{"compound": "BaSr2PdO5", "space_group": "Immm", "method": "r2SCAN", "remark": "has imaginary modes", "wavenumber of the most imaginary phonon mode [cm-1]": -339}
{"compound": "NaYTiO4", "space_group": "Pbcm", "method": "r2SCAN", "remark": "has imaginary modes", "wavenumber of the most imaginary phonon mode [cm-1]": -103, "ω_max [cm-1]": 916, "highest long-wavelength LO phonon frequency ωLO [cm-1]": 916}
{"compound": "tetragonal Ruddlesden-Popper Sr3Hf2O7", "method": "r2SCAN", "remark": "has imaginary modes", "wavenumber of the most imaginary phonon mode [cm-1]": -137, "ω_max [cm-1]": 863, "highest long-wavelength LO phonon frequency ωLO [cm-1]": 752}
{"compound": "Pr3SbO7", "space_group": "Cmcm", "method": "r2SCAN", "remark": "has imaginary modes", "wavenumber of the most imaginary phonon mode [cm-1]": -37, "ω_max [cm-1]": 741}
{"compound": "antiperovskite Ni3ZnC", "method": "r2SCAN", "remark": "has imaginary modes", "wavenumber of the most imaginary phonon mode [cm-1]": -47, "ω_max [cm-1]": 736}
{"compound": "Ge2As2Te5", "space_group": "P-3m1", "method": "r²SCAN+rVV10", "remark": "has imaginary modes", "wavenumber of the most imaginary phonon mode [cm-1]": -81, "ω_max [cm-1]": 193}
{"compound": "W3Se2S4", "space_group": "P3m1", "method": "r²SCAN+rVV10", "remark": "has imaginary modes", "wavenumber of the most imaginary phonon mode [cm-1]": -9, "ω_max [cm-1]": 435}
{"compound": "SrBi2PtO6", "space_group": "R3", "method": "r2SCAN", "remark": "has imaginary modes", "wavenumber of the most imaginary phonon mode [cm-1]": -33, "ω_max [cm-1]": 648, "highest long-wavelength LO phonon frequency ωLO [cm-1]": 646}
{"compound": "SrNpN3", "space_group": "C2/m", "method": "r2SCAN", "remark": "has imaginary modes", "wavenumber of the most imaginary phonon mode [cm-1]": -106, "ω_max [cm-1]": 883, "highest long-wavelength LO phonon frequency ωLO [cm-1]": 883}
{"compound": "BiGaWO6", "space_group": "P-31c", "method": "r2SCAN", "remark": "has imaginary modes", "wavenumber of the most imaginary phonon mode [cm-1]": -79, "ω_max [cm-1]": 796}
{"compound": "Ba2La2MnW2O12", "space_group": "R-3m", "method": "r²SCAN+U", "remark": "has imaginary modes", "wavenumber of the most imaginary phonon mode [cm-1]": -198, "ω_max [cm-1]": 851, "highest long-wavelength LO phonon frequency ωLO [cm-1]": 847}